BaMgC2O6 (R-3) by PET-OMat-S (machine-learned potential) → conventional cell volume (hexagonal axes) 383.9 Å³, number of formula units Z 3
ruthenium germanide RuGe2 (I4/mcm, no. 140) by r²SCAN → conventional cell volume 186.2 Å³, number of atoms in the cell 12
Hf-V-Cr compound Hf3V8Cr (P-4m2, no. 115) by r²SCAN → conventional cell volume (Z = 1) 192.8 Å³, volume per atom 16.07 Å³
strontium iridium nitride Sr3IrN3 (P63/m, no. 176) by GGA-PBE → conventional cell volume 275.2 Å³, number of formula units Z 2
Mn-Pd-Ni compound Mn3PdNi4 (I4/mmm, no. 139) by GGA-PBEsol → conventional cell volume 179.3 Å³, number of atoms in the cell 16, volume per atom 11.21 Å³
ZnHgSSe (P3m1) by MACE-MPA-0+D3(BJ) (machine-learned potential) → conventional cell volume (4 atoms) 97.34 Å³
In5GaP4As2 (Cm, no. 8) by MACE-MPA-0 (machine-learned potential) → conventional cell volume (24 atoms) 638.8 Å³
MnCuAs (Pnma) by r²SCAN → conventional cell volume (Z = 4) 181.9 Å³, volume per atom 15.16 Å³
rock salt NbC by GGA-PBEsol → conventional cell volume 88.11 Å³, number of formula units Z 4
NaNdGa4S8 (Fddd) by r²SCAN → conventional cell volume (Z = 16) 5013 Å³, volume per atom 22.38 Å³
lithium gallium oxide LiGaO2 (P41212, no. 92) by RPBE → conventional cell volume (16 atoms) 195.7 Å³
W2MoTe6 (C2/m) by r2SCAN+rVV10 → conventional cell volume 469.6 Å³, number of atoms in the cell 18
Cu-Au-Ag compound CuAuAg7 (P312, no. 149) by HSE → conventional cell volume 153.9 Å³, number of atoms in the cell 9, volume per atom 17.10 Å³
YHBr2 (P63/mmc, no. 194) by HSE06+D3(BJ) → conventional cell volume (Z = 2) 168.9 Å³
Co-Ni-Al compound Co2NiAl5 (I4mm, no. 107) by r²SCAN → conventional cell volume (16 atoms) 197.9 Å³, volume per atom 12.37 Å³
Sn3Si (Imm2) by r²SCAN → conventional cell volume 494.4 Å³, number of formula units Z 4